DFT results

Crystal & Symmetry & Method & Remark & Result \\
\hline
bismuth selenide & P-3m1 & r²SCAN+D3(BJ) & - & volume of the unit cell (5 atoms) 147.6 Å³; volume per atom 29.53 Å³ \\
Cs3K3H4F2 & C2 & SevenNet-0 (machine-learned potential) & - & cell volume V 646.0 Å³; number of formula units Z 2 \\
MnPdF4 & Cmmm & r²SCAN+U & - & unit cell volume 162.8 Å³; number of formula units Z 2 \\
VMnFeSn & F-43m & MACE-MPA-0 (machine-learned potential) & - & volume of the conventional unit cell (Z = 4) 217.6 Å³ \\
Li3Ru4O8 & R3m & r2SCAN meta-GGA & - & volume of the unit cell (hexagonal axes) 440.1 Å³; number of atoms in the cell 45 \\
vacancy-ordered double perovskite rubidium hexachlorostannate & - & PET-MAD-S 1.6 (machine-learned potential) & - & unit cell volume (Z = 4) 1048 Å³ \\
FeSi-type RuGe & - & optB86b-vdW & - & cell volume V (Z = 4) 114.9 Å³ \\
Ba3WO6 & I4/m & r²SCAN+U & - & volume of the conventional unit cell (Z = 10) 1664 Å³; volume per atom 16.64 Å³ \\
TiWO5 & C2/m & r2SCAN meta-GGA & - & volume of the unit cell 364.0 Å³; number of formula units Z 4 \\
Pb6YTe7 & R-3 & r²SCAN+rVV10 & - & conventional cell volume (hexagonal axes, Z = 3) 1433 Å³ \\
TaNbAu & P4/nmm & HSE06 hybrid DFT & - & cell volume 105.8 Å³; number of atoms in the cell 6; volume per atom 17.63 Å³ \\
Sr2CuAuO4 & P4/mmm & DFT (PBEsol) & - & unit cell volume 119.0 Å³; number of formula units Z 1 \\
CaY2HfTe6 & C2/m & r2SCAN meta-GGA & - & conventional cell volume 1379 Å³; number of atoms in the cell 40 \\
WFeIr2 & P4/mmm & DFT (PBEsol) & - & unit-cell volume 53.61 Å³; number of atoms in the cell 4; volume per atom 13.40 Å³ \\
MgMnPt4Au2N2 & I4/mmm & r2SCAN meta-GGA & not the ground state & unit cell volume (20 atoms) 283.5 Å³ \\
ScHf4AlN2 & P-6m2 & DFT (PBEsol) & - & volume of the unit cell (8 atoms) 130.2 Å³ \\
KVN2 & Fd-3m & r²SCAN+SOC & - & unit cell volume (Z = 8) 555.2 Å³ \\
TaSbO4 & C2/c & r2SCAN meta-GGA & - & unit cell volume 329.3 Å³; number of formula units Z 4 \\
Co2PtNi & Pmmm & DFT (PBEsol) & - & volume of the unit cell (Z = 1) 46.86 Å³ \\
(NO2)W2F13 & P-1 & r²SCAN+rVV10 & - & unit-cell volume 233.8 Å³; number of atoms in the cell 18; volume per atom 12.99 Å³ \\
ferroelectric lithium tantalate & R3c & PET-MAD-S 1.6+D3(BJ) (machine-learned potential) & - & unit-cell volume (hexagonal axes) 310.3 Å³; number of formula units Z 6 \\
FeOsO4 & Pnc2 & r²SCAN+U & - & unit cell volume 125.9 Å³; number of formula units Z 2 \\
3R-WS2 & R3m & PET-OMat-S+D3(BJ) (machine-learned potential) & - & unit-cell volume (hexagonal axes, 9 atoms) 158.6 Å³; volume per atom 17.63 Å³ \\
Hf2Ti2Al3 & P6/mmm & DFT (PBEsol) & - & unit cell volume 122.8 Å³; number of formula units Z 1 \\
TiMoSi4C6 & Pmm2 & DFT (PBEsol) & - & cell volume 133.6 Å³; number of formula units Z 1; volume per atom 11.13 Å³ \\
SnGeSi & P-3m1 & PET-OMAD-S (machine-learned potential) & - & volume of the unit cell 152.1 Å³; number of formula units Z 2 \\
yttrium nickel borocarbide & I4/mmm & r2SCAN meta-GGA & - & conventional cell volume (12 atoms) 128.9 Å³ \\
Sc2(SeO3)3 & R3m & r²SCAN+rVV10 & - & cell volume (hexagonal axes, Z = 3) 647.6 Å³ \\
Nb2BS & P6_3/mmc & r²SCAN+D4 & - & unit-cell volume (8 atoms) 112.8 Å³ \\
Sc4AgNi2Zn & R-3m & SevenNet-0 (machine-learned potential) & - & unit cell volume (hexagonal axes) 422.3 Å³; number of atoms in the cell 24 \\
α-manganese arsenide & P6_3/mmc & LAK & - & unit cell volume (Z = 2) 74.92 Å³; volume per atom 18.73 Å³ \\
Ga4Al3As7 & R3m & DFT (PBEsol) & - & unit cell volume (hexagonal axes) 958.0 Å³; number of atoms in the cell 42 \\